compound	space group	lab value	functional	remark	formation energy from the elements [eV/atom]
RbRhS$_{2}$	R$\bar{3}$m, #166	-	RPA@r²SCAN	-	-0.95
Na$_{2}$SrThF$_{8}$	I$\bar{4}$m2, #119	-	DFT (r2SCAN)	-	-3.93
La$_{2}$Rh	R$\bar{3}$m, #166	-	vdW-DF3-opt2	-	-0.52
YAu$_{4}$Bi	F$\bar{4}$3m, #216	-	DFT (r2SCAN)	-	-0.43
BaGd2NiO5	Immm	-	r²SCAN+U+rVV10	-	-3.07
FeAg$_{2}$CuO$_{4}$	P2/m, #10	-	DFT (PBEsol)	-	-0.72
Tc$_{4}$Os$_{4}$CN	R$\bar{3}$m, #166	-	DFT (r2SCAN)	-	-0.02
CaHf$_{4}$CN$_{4}$	R$\bar{3}$m, #166	-	DFT (PBEsol)	-	-1.67
ordered BaZr$_{0.5}$Ti$_{0.5}$N$_{2}$	P4mm, #99	-	LAK	-	-1.50
WIr$_{2}$	Cmcm, #63	-	DFT (r2SCAN)	-	-0.30
CsCuC2	P4/mmm	-	DFT (PBEsol)	-	0.37
W$_{5}$Nb	P4/mmm, #123	-	PET-MAD-S 1.6 (machine-learned potential)	-	-0.02
TlBa2SbO6	Fm-3m	-	DFT (r2SCAN)	-	-2.11
SrCuSn$_{2}$Se$_{4}$	Cmcm, #63	-	r²SCAN+rVV10	-	-0.84
ordered Mg$_{0.4}$Hg$_{0.4}$Zn$_{0.2}$S	R3m, #160	-	DFT (LDA)	doubtful: it includes the strain energy of another functional's geometry	-0.85
K$_{2}$MnGeCl$_{6}$	P$\bar{1}$, #2	-	r²SCAN+U+rVV10	-	-1.66
Y$_{3}$ZrIr$_{8}$	R3m, #160	-	DFT (r2SCAN)	-	-0.83
Rb$_{2}$Li$_{2}$SrF$_{7}$	C2/m, #12	-	DFT (r2SCAN)	-	-3.06
RhPCl$_{2}$	P3m1, #156	-	r²SCAN+rVV10	-	-0.98
SrZr(PO$_{4}$)$_{2}$	P$\bar{1}$, #2	-	DFT (r2SCAN)	-	-3.06
YMoN$_{3}$	C2/c, #15	-	DFT (r2SCAN)	-	-1.12
CaCuCN	P4/nmm, #129	-	hybrid DFT (HSE06)	doubtful: it includes the strain energy of another functional's geometry	-0.18
ZrWB3	Cmcm	-	DFT (r2SCAN)	-	-0.20
Y7AsP5	Cmcm	-	DFT (r2SCAN)	-	-1.72
Mn5Si3-type Zr5Si3	P63/mcm	formation enthalpy = -613 kJ/mol	r²SCAN-L	-	-0.80
NaIn$_{4}$F$_{12}$	I4/mmm, #139	-	DFT (r2SCAN)	-	-2.73
marcasite-type FeSe$_{2}$	Pnnm, #58	formation enthalpy = -108.7 kJ/mol (298 K)	PBE0	-	-0.26
Ti$_{2}$Mo$_{3}$	C2/m, #12	-	PET-OMAD-S (machine-learned potential)	-	-0.09
Cr4Rh4Pt5	I4/m	-	DFT (r2SCAN)	-	-0.26
Pd2TiTe6	C2/m	-	r²SCAN+rVV10	-	-0.43
ordered Ge$_{0.25}$Si$_{0.75}$	P$\bar{4}$m2, #115	-	DFT (r2SCAN)	-	0.01
Rb2AgMoBr6	R-3m	-	r²SCAN+U+rVV10	-	-1.26